According to r2SCAN+rVV10 and r2SCAN, Mg2TeSe in P3m1 has an average longitudinal optical (LO) phonon energy of 39 meV.

According to r2SCAN+rVV10 and r2SCAN, Hf2Se3S3 in Pm has an average longitudinal optical (LO) phonon energy of 27 meV.

According to r2SCAN+rVV10 and r2SCAN, SnP2S6 in R3 has an average longitudinal optical (LO) phonon energy of 30 meV.